elemental rhodium was studied in r²SCAN, where its attenuation length at a wavelength of 30.4 nm from time-dependent DFT equals 12.2 nm, its attenuation length at a wavelength of 58.4 nm from time-dependent DFT equals 3.7 nm, its 30.4 nm reflectivity calculated with time-dependent DFT equals 2.14 % and its 58.4 nm reflectivity calculated with time-dependent DFT equals 27.1 %.
GaCr4Te8 in F-43m, No. 216 was studied in r²SCAN, where its attenuation length at a wavelength of 30.4 nm from time-dependent DFT equals 74.4 nm, its attenuation length at a wavelength of 58.4 nm from time-dependent DFT equals 28.9 nm, its 30.4 nm reflectivity calculated with time-dependent DFT equals 0.04 % and its 58.4 nm reflectivity calculated with time-dependent DFT equals 4.3 %.